First-principles data

TaB2 (10-12) (P6/mmm)/Se (10-10) (P3121) interface; r²SCAN+rVV10 (remark: this method failed a lab check: work of separation); work of interfacial separation: 2.85 J m-2
Mg4In3Ga2 [C2/m]; DFT (r2SCAN); Ga–Ga nearest-neighbor distance: 2.50 Å; shortest In–Ga distance: 2.77 Å; shortest Mg–Ga distance: 2.81 Å; shortest Mg–In distance: 3.04 Å
SrCeInCl6 [P-31c]; r²SCAN+U; cell volume per atom: 34.9 Å^3/atom
ordered CdSnS1.5Se0.5 [R3m]; DFT (r2SCAN); Voigt–Reuss–Hill shear modulus: 28.20 GPa; aggregate Young's modulus Y (VRH): 74.12 GPa; C11: 103.9 GPa; C12: 49.26 GPa; C13: 49.35 GPa